When Al6 Fe1 Si2 (P-62m) is calculated with r²SCAN, the incompressibility is 102 GPa. When the (010) facet of Bi1 Ga1 O3 (Pmc21) (slab thickness = 5.9 Å) is calculated with HSE06, the calculated band-gap energy is 2.6 eV. When Cu2 Mn1 Pb3 Sc3 (Amm2) is calculated with vdW-DF, the D(E) averaged from about 0.4 eV below to about 0.4 eV above E_F is 0.595 states/eV per atom, the spin polarisation in the vicinity of the Fermi level is -39.61 % and the maximum atom-resolved spin moment is 3.747 Bohr magnetons. We ran r²SCAN on As1 Pd1 S1 (P213) and found that its calculated band-gap energy is 0.0 eV. When substitutional Nb on the W site (site 2 of 2) in Mo1 Se8 V1 W2 (Pmm2) (substituted fraction x = 1/4) is calculated with rVV10, the substitutional energy is -0.9 eV. We ran r²SCAN on Ag4 Ca2 Sr3 (C2/m) and found that its Sr 4d contribution to N(E_F) in states per eV per Sr atom is 0.69, its Ca 3d contribution to N(E_F) in states per eV per Ca atom is 0.64 and its Ag 4d contribution to N(E_F) in states per eV per Ag atom is 0.026. We ran r2SCAN+rVV10 shifted to the HSE06 gap on Li2CuPuCl8 (P-1) and found that its calculated excess of the optical onset over the energy gap is 0.09 eV, its E_onset (direct absorption, α = 10/μm) is 2.65 eV, its direct optical absorption coefficient α at λ = 589 nm is 0.00 per μm and its photovoltaic efficiency limit of a 0.5 μm film from direct optical transitions is 13.2 %. We ran r2SCAN with HSE06 band edges on substitutional Zr on the La site in LaCuOSe (lanthanum copper oxyselenide) (P4/nmm) (in the growth limit that most favours this defect) (remark: further charges may be stable) and found that its defect formation energy at the valence band maximum (q = +1) is 0.12 eV and its defect formation energy at the valence band maximum (q = 0) is 1.95 eV. We ran r²SCAN on Au2 Ca1 Zn4 (P42/mnm) and found that its free-carrier plasma energy without interband screening is 5.93 eV, its smallest eigenvalue of the unscreened plasma frequency tensor is 5.79 eV, its lowest bulk plasmon energy is 11.05 eV, its −ε′/ε″ (633 nm) is 0.54, its solar absorptance α_s (opaque) is 29 % and its T_vis of a 10 nm film is 22 %. When Nb1 Ni5 Pd3 (Imm2) is calculated with MACE-MPA-0 (machine-learned potential), the enthalpy of formation is -0.1 eV/atom. We ran r2SCAN+rVV10 on Cs3SbS4·H2O (P21/c) and found that its electron m* at 3° relative to the a–b plane normal is 0.81 m0, its conduction-band effective mass at 3° from the a axis is 1.3 m0 and its m_e* along b is 1.3 m0. When substitutional Br on the Se site in P1 Rh1 Se1 (P213) is calculated with r2SCAN with HSE06 band edges (remark: further charges may be stable), the (+1/0) level relative to the valence band maximum is 1.83 eV and the (+1/0) level's depth below the conduction band minimum is 0.02 eV. We ran PBEsol on Ni3 Sn1 (P63/mmc) (+2.4% uniaxial deformation along [1-100], cell otherwise fixed) and found that its lowest Γ-point phonon frequency excluding acoustic modes (imaginary reported as negative) is 96.55 1/cm. We ran HSE06 + SOC on mobile electrons in Ba1 Cu2 F2 Se2 Sr1 (P4mm) and found that its max. power factor/τ (T = 300 K) is 5.0 ×10¹⁰ W/(m K² s), its max. power factor/τ (T = 600 K) is 14 ×10¹⁰ W/(m K² s) and its max. power factor/τ (T = 900 K) is 25 ×10¹⁰ W/(m K² s). When Cu2 Mn1 Ni1 (P4/mmm) is calculated with r²SCAN, the Mn 3d orbital occupancy per atom is 5.6, the manganese 3d band centre (filled states only, Fermi level at zero) is -3.29 eV, the Ni 3d orbital occupancy per atom is 8.9, the nickel 3d band centre (filled states only, Fermi level at zero) is -2.06 eV, the Cu 3d orbital occupancy per atom is 9.7 and the copper 3d band centre (filled states only, Fermi level at zero) is -3.43 eV. When holes in CuAuIn2Se4 (I-42m) is calculated with r2SCAN + SOC (remark: The undoped crystal's own electrons and holes change the coefficient by 10 μV/K or more up to 10¹⁹ per cm³ at 300 K, up to 10²⁰ at 600 K and up to 10²⁰ at 900 K, and the second set's often at heavier doping and lower temperature too. Those values, of which some even have their sign reversed, hang on the gap, and on giving electrons and holes the same relaxation time. r2SCAN usually makes a gap too narrow. HSE06 gives these bands a gap of 0.22 eV), the Seebeck coefficient at 900 K and a carrier concentration of 1e+18 cm⁻³ is -24 μV K⁻¹, the Seebeck coefficient at 900 K and a carrier concentration of 1e+19 cm⁻³ is -2 μV K⁻¹, the Seebeck coefficient at 900 K and a carrier concentration of 1e+20 cm⁻³ is 161 μV K⁻¹ and the Seebeck coefficient at 900 K and a carrier concentration of 1e+21 cm⁻³ is 142 μV K⁻¹. We ran HSE06 on F2 S3 Sn1 Sr2 (Pnma) and found that its calculated minimum direct band gap is 3.21 eV, its calculated E_gap with SO coupling is 3.18 eV and its calculated lowest direct bandgap including spin-orbit interaction is 3.18 eV. In experiments on F2 S3 Sn1 Sr2 (orthorhombic), the band gap is 3.06 eV. When Y2Pt3Al9 (C2/c) is calculated with r²SCAN, the enthalpy of formation is -0.9 eV/atom. When Al1 Ba2 Li1 S4 (P21/m) is calculated with HSE06, the calculated band-gap energy is 3.2 eV. We ran PBEsol on the (001) facet of Al12 Cr1 (Im-3) (slab thickness = 7.5 Å) and found that its D(E) averaged from about 0.2 eV below to about 0.2 eV above E_F is 0.436 states/eV per atom and its maximum atom-resolved spin moment is 0.830 Bohr magnetons. We ran r²SCAN on Ag3 Yb5 (I4/mcm) and found that its calculated E_gap with SO coupling is 0.00 eV. We ran r²SCAN on YScAu (Pnma) and found that its ε_2^inter(3 eV) is 9.3 and its ε_2^inter(5 eV) is 5.5. When substitutional N on the O site in C2H5NaO6P2Zn (P21/c) (on the 4e position, fractional coordinates 0.38, 0.54, 0.08) is calculated with r2SCAN+rVV10 with HSE06 band edges, the emission FWHM at room temperature for electron capture in charge state 0 is 0.86 eV. When Ge1 Sb5 Y8 (I-4) is calculated with r2SCAN+rVV10, the Sb 5s orbital occupancy per atom is 1.5, the antimony 5s band centre (filled states only, Fermi level at zero) is -9.92 eV, the Sb 5p orbital occupancy per atom is 3.8 and the antimony 5p band centre (filled states only, Fermi level at zero) is -3.13 eV. When C10H8BCl2N2 (P-1) is calculated with r2SCAN+rVV10, the E above hull is 233 meV per atom, the E_coh per atom is 5.15 eV/atom and the calculated density is 1.60 g cm⁻³. We ran r2SCAN+U on Cu2CoF6 (C2/m) and found that its elastic tensor component C11 is 74.4 GPa, its elastic tensor component C12 is 34.2 GPa, its elastic tensor component C13 is 42.8 GPa, its elastic tensor component C22 is 243 GPa, its elastic tensor component C23 is 45.9 GPa and its elastic tensor component C33 is 105 GPa. We ran r²SCAN on La3 Mg4 (I4/mmm) and found that its shear modulus is 20.4 GPa, its tensile modulus is 50.2 GPa, its negative ratio of transverse to axial strain is 0.23, its calculated density is 4.15 g cm⁻³, its inverse volume compressibility is 31.3 GPa and its universal anisotropic index is 1.1. When Co1 Ni1 Pd1 S4 (Imma) is calculated with r²SCAN, the Co quadrupolar coupling magnitude is 17.8 MHz and the position of the highest-frequency peak in the cobalt NQR spectrum is 3.77 MHz. We ran r²SCAN on Li3 N4 Sr2 Ta1 (Pnnm) and found that its electron band mass is 0.84 m0. When substitutional Ga on the Al site in Al2 Ir3 Mn1 (P-3m1) (substituted fraction x = 1/12) is calculated with HSE06 (remark: doubtful: it includes the strain energy of another functional's geometry), the substitutional energy is 1.0 eV. We ran r²SCAN on Al5 Co1 (Pmma) and found that its average Bader volume per Co atom is 31.5 Å³ and its average Bader volume per Al atom is 12.1 Å³. When C10H16Cl2N4 (C2/c) is calculated with r2SCAN + SOC, the valence-band spin-splitting energy is 0.00 meV, the valence-band spin-splitting coefficient α is 0.00 eV Å, the conduction band spin-splitting energy is 0.00 meV and the k-linear conduction-band spin-splitting coefficient is 0.00 eV Å.